GAM run on Sn5SSe3Te in I4mm finished: volume = 32.4 Å³/atom
r2SCAN meta-GGA run on Sc4MgZn in P4/mmm finished: mean Bader charge (Mg) = -0.73 e, mean Bader charge (Zn) = -1.63 e
r²SCAN+rVV10 run on C10H14O2 in P21 finished: formation energy = -0.25 eV/atom
r²SCAN+rVV10 run on K2CuNbSe4 in Fddd finished: electrons per atom (filled shells, K 3p) = 6.0, band centre from the valence band top (filled shells, K 3p) = -13.71 eV, electrons per atom (filled shells, Cu 3d) = 9.7, band centre from the valence band top (filled shells, Cu 3d) = -1.91 eV, electrons per atom (filled shells, Nb 4d) = 4.1, electrons per atom (filled shells, Se 4p) = 4.7